First-principles data

compound	symmetry	case	experiment	functional	remark	result
monoclinic PbIn2Br2Cl2	C2/m	-	-	r2SCAN+rVV10	-	conduction-band effective mass along b 0.33 m_e; electron effective mass in a direction tilted 6 degrees from the a axis 0.77 m_e; electron effective mass at 6° from the normal to the ab plane 2.1 m_e
Co3Si	P63/mmc	-	-	DFT (r2SCAN)	-	average net Bader charge per Co atom -0.06 e; average net Bader charge per Si atom 0.19 e
orthorhombic HfO2	Pca21	tantalum–scandium complex (TaHf–ScHf)	-	PBE0	some electrons of Sc_Hf–Ta_Hf(-6) may be the host's own; Sc_Hf–Ta_Hf(-6) may not be converged; some electrons of Sc_Hf–Ta_Hf(-8) may be the host's own; Sc_Hf–Ta_Hf(-8) may not be converged	(6-/8-) level relative to the valence band maximum 6.34 eV
monoclinic Pt2Ga5	C2/c	-	-	DFT (r2SCAN)	-	reflectivity (450 nm) 63 %; reflectivity (550 nm) 62 %; reflectivity (633 nm) 61 %; reflectivity (650 nm) 61 %
Mo2Co3Rh3	P-6m2	-	-	DFT (r2SCAN)	-	formation enthalpy -0.1 eV/atom
orthorhombic K3AgO2	Ibam	-	-	hybrid DFT (HSE06)	-	computed band gap E_g 3.1 eV
oxyapatite (Ca10O(PO4)6)	-	-	Ca10O(PO4)6 (voelckerite (apatite group)): refractive index = 1.633 (at 589 nm)	DFT (r2SCAN)	-	ordinary refractive index 1.672; n_c 1.677
orthorhombic Sc3Ag2Al	Cmmm	-	-	DFT (r2SCAN)	-	shear modulus μ 37.1 GPa; Young modulus 97.3 GPa; Poisson's ratio 0.31; crystallographic density D_x 5.27 g/cm³; hydrostatic bulk modulus 86.5 GPa; elastic anisotropy (universal index) 2.0
In0.8125Ga0.1875As0.5625P0.4375/InAlAs (In fraction 0.5) heterostructure, coherently strained to (001)-oriented InP	-	-	-	HSE06+SOC	-	CBM of In0.5Al0.5As relative to In0.8125Ga0.1875As0.5625P0.4375 0.420 eV; VBM of In0.8125Ga0.1875As0.5625P0.4375 relative to In0.5Al0.5As 0.129 eV; computed energy gap of In0.8125Ga0.1875As0.5625P0.4375 0.880 eV; computed energy gap of In0.5Al0.5As 1.43 eV
spinel Y2MgS4	Fd-3m	-	-	DFT (r2SCAN)	without LO-TO splitting	ω_max(Γ) 333 cm⁻¹
monoclinic Sr6SeS5	C2/m	holes	-	r2SCAN+SOC	-	absolute Seebeck coefficient S(T = 300 K) at doping level N = 1e+18 cm⁻³ 534 μV/K; absolute Seebeck coefficient S(T = 300 K) at doping level N = 1e+19 cm⁻³ 338 μV/K; absolute Seebeck coefficient S(T = 300 K) at doping level N = 1e+20 cm⁻³ 160 μV/K; absolute Seebeck coefficient S(T = 300 K) at doping level N = 1e+21 cm⁻³ 63 μV/K
monoclinic Y2Au2Al3	C2/m	-	-	DFT (r2SCAN)	-	L* (CIELAB colour) 80; CIELAB a* 0.00; CIE 1976 b* coordinate 5; CIE 1976 a,b chroma 5